Computed values

crystal; space group; functional; result; experimental value
Nb5Si3; I4/mcm; r2SCAN; "electron-phonon coupling strength 0.31; Σλ_ν/λ for the three lowest phonon branches (ν = 1–3) 7 %; superconducting T_c 0.00 K; T_c^aniso 0.00 K; renormalized Sommerfeld coefficient γ_0(1 + λ_ep) 8.9 mJ/(K² mol of formula units); Fermi-level density of states g(E_F) summed over spin 0.36 per eV per atom"; -
Y2PS; R-3m; r2SCAN; "electron-phonon coupling strength 0.29; Σλ_ν/λ for the three lowest phonon branches (ν = 1–3) 21 %; superconducting T_c 0.00 K; T_c^aniso 0.00 K; renormalized Sommerfeld coefficient γ_0(1 + λ_ep) 3.8 mJ/(K² mol of formula units); Fermi-level density of states g(E_F) summed over spin 0.31 per eV per atom"; -
InBi; P4/nmm; PBEsol with spin–orbit coupling; "electron-phonon coupling strength 0.24; Σλ_ν/λ for the three lowest phonon branches (ν = 1–3) 46 %; superconducting T_c 0.00 K; T_c^aniso 0.00 K; renormalized Sommerfeld coefficient γ_0(1 + λ_ep) 0.87 mJ/(K² mol of formula units); Fermi-level density of states g(E_F) summed over spin 0.15 per eV per atom"; -
Ni3Sn4; R-3m; r2SCAN; "electron-phonon coupling strength 0.24; Σλ_ν/λ for the three lowest phonon branches (ν = 1–3) 21 %; superconducting T_c 0.00 K; T_c^aniso 0.00 K; renormalized Sommerfeld coefficient γ_0(1 + λ_ep) 7.1 mJ/(K² mol of formula units); Fermi-level density of states g(E_F) summed over spin 0.35 per eV per atom"; -
MgPtZn2; I4/mmm; r2SCAN; "electron-phonon coupling strength 0.30; Σλ_ν/λ for the three lowest phonon branches (ν = 1–3) 64 %; superconducting T_c 0.00 K; T_c^aniso 0.00 K; renormalized Sommerfeld coefficient γ_0(1 + λ_ep) 2.6 mJ/(K² mol of formula units); Fermi-level density of states g(E_F) summed over spin 0.21 per eV per atom"; -
Ca2NiGa; R3m; r2SCAN; "electron-phonon coupling strength 0.57; Σλ_ν/λ for the three lowest phonon branches (ν = 1–3) 67 %; superconducting T_c 1.0 K; T_c^aniso 2.0 K; T_c^McMillan 1.3 K; Allen–Dynes T_c 1.3 K"; -
Y3HfN4; Cmmm; r2SCAN; "electron-phonon coupling strength 0.33; Σλ_ν/λ for the three lowest phonon branches (ν = 1–3) 14 %; superconducting T_c 0.10 K; T_c^aniso 0.36 K; T_c^McMillan 0.12 K; Allen–Dynes T_c 0.12 K"; -
Sc4Se3S; Cmmm; r2SCAN; "electron-phonon coupling strength 0.56; Σλ_ν/λ for the three lowest phonon branches (ν = 1–3) 34 %; superconducting T_c 1.9 K; T_c^aniso 2.2 K; T_c^McMillan 2.1 K; Allen–Dynes T_c 2.2 K"; -
CaIrGe3; I4mm; PBEsol with spin–orbit coupling; "electron-phonon coupling strength 0.47; Σλ_ν/λ for the three lowest phonon branches (ν = 1–3) 41 %; superconducting T_c 0.67 K; T_c^aniso 0.68 K; T_c^McMillan 0.78 K; Allen–Dynes T_c 0.80 K"; -
D023 HfAl3; I4/mmm; PBEsol with spin–orbit coupling; "electron-phonon coupling strength 0.22; Σλ_ν/λ for the three lowest phonon branches (ν = 1–3) 22 %; superconducting T_c 0.00 K; T_c^aniso 0.00 K; renormalized Sommerfeld coefficient γ_0(1 + λ_ep) 3.3 mJ/(K² mol of formula units); Fermi-level density of states g(E_F) summed over spin 0.29 per eV per atom"; -
HfRuIrIn; F-43m; PBEsol with spin–orbit coupling; "electron-phonon coupling strength 0.04; Σλ_ν/λ for the three lowest phonon branches (ν = 1–3) 38 %; superconducting T_c 0.00 K; T_c^aniso 0.00 K; renormalized Sommerfeld coefficient γ_0(1 + λ_ep) 1.1 mJ/(K² mol of formula units); Fermi-level density of states g(E_F) summed over spin 0.11 per eV per atom"; -
ThTc2; P63/mmc; r2SCAN; "electron-phonon coupling strength 0.73; Σλ_ν/λ for the three lowest phonon branches (ν = 1–3) 31 %; superconducting T_c 2.6 K; T_c^aniso 2.6 K; T_c^McMillan 3.0 K; Allen–Dynes T_c 3.1 K"; superconducting temperature = 5.3 K (C-14)
Sc4ZnAl3; R-3m; r2SCAN; "electron-phonon coupling strength 0.18; Σλ_ν/λ for the three lowest phonon branches (ν = 1–3) 22 %; superconducting T_c 0.00 K; T_c^aniso 0.00 K; renormalized Sommerfeld coefficient γ_0(1 + λ_ep) 9.6 mJ/(K² mol of formula units); Fermi-level density of states g(E_F) summed over spin 0.43 per eV per atom"; -
La2IrIn8; P4/mmm; PBEsol with spin–orbit coupling; "electron-phonon coupling strength 0.37; Σλ_ν/λ for the three lowest phonon branches (ν = 1–3) 16 %; superconducting T_c 0.00 K; T_c^aniso 0.00 K; renormalized Sommerfeld coefficient γ_0(1 + λ_ep) 15 mJ/(K² mol of formula units); Fermi-level density of states g(E_F) summed over spin 0.42 per eV per atom"; -
ScSi2; I41/amd; r2SCAN; "electron-phonon coupling strength 0.50; Σλ_ν/λ for the three lowest phonon branches (ν = 1–3) 16 %; superconducting T_c 1.9 K; T_c^aniso 2.1 K; T_c^McMillan 2.2 K; Allen–Dynes T_c 2.2 K"; -
Nb2Sn; I4/mmm; r2SCAN; "electron-phonon coupling strength 0.29; Σλ_ν/λ for the three lowest phonon branches (ν = 1–3) 34 %; superconducting T_c 0.00 K; T_c^aniso 0.00 K; renormalized Sommerfeld coefficient γ_0(1 + λ_ep) 3.9 mJ/(K² mol of formula units); Fermi-level density of states g(E_F) summed over spin 0.42 per eV per atom"; -
Ca2MgPt2; Immm; PBEsol with spin–orbit coupling; "electron-phonon coupling strength 0.22; Σλ_ν/λ for the three lowest phonon branches (ν = 1–3) 36 %; superconducting T_c 0.00 K; T_c^aniso 0.00 K; renormalized Sommerfeld coefficient γ_0(1 + λ_ep) 6.6 mJ/(K² mol of formula units); Fermi-level density of states g(E_F) summed over spin 0.46 per eV per atom"; -
Sr2AgAl3; Cm; r2SCAN; "electron-phonon coupling strength 0.53; Σλ_ν/λ for the three lowest phonon branches (ν = 1–3) 28 %; superconducting T_c 1.4 K; T_c^aniso 1.6 K; T_c^McMillan 1.6 K; Allen–Dynes T_c 1.6 K"; -
ZrTi7N8; Fm-3m; r2SCAN; "electron-phonon coupling strength 0.81; Σλ_ν/λ for the three lowest phonon branches (ν = 1–3) 16 %; superconducting T_c 13 K; T_c^aniso 14 K; T_c^McMillan 14 K; Allen–Dynes T_c 15 K"; -
ZrNiBi; F-43m; r2SCAN; "electron-phonon coupling strength 0.65; Σλ_ν/λ for the three lowest phonon branches (ν = 1–3) 50 %; superconducting T_c 2.6 K; T_c^aniso 2.7 K; T_c^McMillan 2.8 K; Allen–Dynes T_c 2.9 K"; -
Sm2Pd2Pb; P4/mbm; r2SCAN; "electron-phonon coupling strength 0.41; Σλ_ν/λ for the three lowest phonon branches (ν = 1–3) 19 %; superconducting transition temperature neglecting 4f magnetic moments 0.19 K; anisotropic superconducting T_c neglecting 4f magnetic moments 0.22 K; McMillan superconducting critical temperature in the absence of 4f moments 0.22 K; Allen–Dynes T_c neglecting 4f magnetic moments 0.22 K"; -
rock-salt LaTe; Fm-3m; r2SCAN; "electron-phonon coupling strength 0.48; Σλ_ν/λ for the three lowest phonon branches (ν = 1–3) 82 %; superconducting T_c 0.52 K; T_c^aniso 0.59 K; T_c^McMillan 0.60 K; Allen–Dynes T_c 0.62 K"; superconducting temperature = 1.48 K (NaCl type)
Hf2ZrC2; R-3m; PBEsol with spin–orbit coupling; "electron-phonon coupling strength 0.21; Σλ_ν/λ for the three lowest phonon branches (ν = 1–3) 39 %; superconducting T_c 0.00 K; T_c^aniso 0.00 K; renormalized Sommerfeld coefficient γ_0(1 + λ_ep) 5.4 mJ/(K² mol of formula units); Fermi-level density of states g(E_F) summed over spin 0.38 per eV per atom"; -
NbRu6Al5; Immm; r2SCAN; "electron-phonon coupling strength 0.29; Σλ_ν/λ for the three lowest phonon branches (ν = 1–3) 16 %; superconducting T_c 0.00 K; T_c^aniso 0.00 K; renormalized Sommerfeld coefficient γ_0(1 + λ_ep) 24 mJ/(K² mol of formula units); Fermi-level density of states g(E_F) summed over spin 0.65 per eV per atom"; -
Co8Al; I4/mmm; PBEsol; "EPC constant λ for minority-spin electrons 0.63; electron–phonon transport coupling constant λ_tr for minority-spin carriers 0.70"; -
fluorite-type ScH2; -; r2SCAN; "electron-phonon coupling strength 0.31; Σλ_ν/λ for the three lowest phonon branches (ν = 1–3) 78 %; superconducting T_c 0.00 K; T_c^aniso 0.00 K; renormalized Sommerfeld coefficient γ_0(1 + λ_ep) 2.1 mJ/(K² mol of formula units); Fermi-level density of states g(E_F) summed over spin 0.22 per eV per atom"; -